Calculated properties

BaCa2LaAu4 [#166]; r²SCAN; mean Bader effective charge QB of Ba: 1.22 e; mean Bader effective charge QB of Ca: 1.37 e; mean Bader effective charge QB of La: 1.49 e; mean Bader effective charge QB of Au: -1.37 e
AgInAl4Te8 [#5]; r2SCAN+rVV10; average QTAIM atomic volume of Ag: 24.7 Å3; average QTAIM atomic volume of In: 24.2 Å3; average QTAIM atomic volume of Al: 8.7 Å3; average QTAIM atomic volume of Te: 45.4 Å3
Cu3Al5As2Se6 [#199]; HSE; theoretical band gap: 2.38 eV
TlSrBr3 [#11]; r2SCAN+rVV10; average QTAIM atomic volume of Tl: 32.1 Å3; average QTAIM atomic volume of Sr: 19.7 Å3; average QTAIM atomic volume of Br: 40.7 Å3
Hf3SiO8 [#215], temperature: 300 K; r²SCAN; Λ_median of heat-carrying phonons: 18 nm; median phonon group velocity (heat-carrying modes): 2.9 km/s; thermal-conductivity-weighted median phonon lifetime: 6.4 ps
Y4Zr3O12 [P-1], Y migration by the vacancy mechanism, charge: 3, path: the easiest; HSE06 on a learned potential's paths; diffusion barrier: 2.70 eV
TiSe2/single-layer SnSe; r2SCAN+rVV10 with HSE06 band edges (remark: this method failed a lab check: a barrier's change between two contacts, against spectra); barrier height ΦBn: 1.526 eV; barrier height ΦBp: 0.019 eV
BiAlTeO6(10-12) surface [#163]; r2SCAN+rVV10; surface energy per unit area: 1.11 J/m^2
Ge2O3F2 [#2], temperature: 600 K; r²SCAN; third-order force as a percentage of the second-order force for classical thermal displacements: 17; four-phonon share of heat-carrying phonon scattering in per cent: 13; Wigner coherence term as a percentage of total κL: 17
V9O22 [P21/m]; r2SCAN+U; elastic modulus c46: 3.2 GPa
Ca3TeSe2 [#59]; r2SCAN+rVV10; mean atomic volume: 27.8 Å^3/atom
La3IrAl3Sn2 [#189]; r²SCAN; elastic shear modulus: 43.3 GPa; Young's modulus: 109 GPa; lateral contraction ratio ν: 0.25; volumetric mass density: 6.90 g/cm³; B: 71.7 GPa; AU: 0.98
6H-SiC(0001) contacted by Ti2AlN; r²SCAN; interfacial energy per unit area (γ_int): -0.60 J/m^2
AgCuFe2O4 [#187], temperature: 300 K; r2SCAN+U; Λ_median of heat-carrying phonons: 64 nm; median phonon group velocity (heat-carrying modes): 3.5 km/s; thermal-conductivity-weighted median phonon lifetime: 19 ps
BaPt2GeSb [#11]; r²SCAN; magnitude of the Ge quadrupole coupling constant: 33.9 MHz; highest-frequency Ge NQR line: 5.62 MHz; zz component of the Sb electric-field-gradient tensor in its principal axis system: 8.77 ×10²¹ V/m²; ηQ(Sb): 0.20; magnitude of the Sb quadrupole coupling constant: 115 MHz; highest-frequency Sb NQR line: 34.3 MHz
Pm-3m FeNi3(110)/Pnma LaYO3(001) interface; r2SCAN+rVV10 with HSE06 band edges (remark: this method failed a lab check: a barrier's change between two metals on one substrate); barrier height ΦBn: 2.84 eV; barrier height ΦBp: 3.52 eV
ordered Ge0.5Si2.5C [#25], +1.2% strain applied along the [100] axis; r²SCAN; lowest optical phonon frequency at Γ (imaginary shown as negative): 109.8 cm⁻¹
Mg2Si5N8 [#9]; r²SCAN; volumetric mass density: 2.97 g/cm³; formation energy ΔEcp relative to the most competing phases: 56 meV atom⁻¹; cohesion energy: 5.61 eV/atom
Hf6PtAl2 [#189], Cd_Al, sublattice concentration 1/6; r²SCAN; substitution energy: 1.37 eV
ZrNiCuZn [#216], keeping the TiNiCuZn lattice; HSE; spin polarisation in the vicinity of the Fermi level: -5.41 %; maximum spin magnetic moment on a single atom: 0.191 μ_B
NaFeO3 [#148]; BEEF-vdW; maximum spin magnetic moment on a single atom: 2.250 μ_B
irarsite (IrAsS) [#198], holes; HSE06 + SOC; Seebeck coefficient (1e+18 cm⁻³ doping, 900 K): 740 μV/K; Seebeck coefficient (1e+19 cm⁻³ doping, 900 K): 542 μV/K; Seebeck coefficient (1e+20 cm⁻³ doping, 900 K): 347 μV/K; Seebeck coefficient (1e+21 cm⁻³ doping, 900 K): 172 μV/K
Rb2NaLaBr6 [#14]; r2SCAN+rVV10; zz component of the Rb electric-field-gradient tensor in its principal axis system: -1.32 ×10²¹ V/m²; ηQ(Rb): 0.22; magnitude of the Rb quadrupole coupling constant: 4.25 MHz; highest-frequency Rb NQR line: 2.14 MHz; zz component of the Na electric-field-gradient tensor in its principal axis system: 0.16 ×10²¹ V/m²; ηQ(Na): 0.87
Sr16Cu8O23 [#2]; r²SCAN; conduction-band effective mass at 24° from [111]: 9.9 m_e; conduction-band effective mass at 15° from [1−1−1]: 23 m_e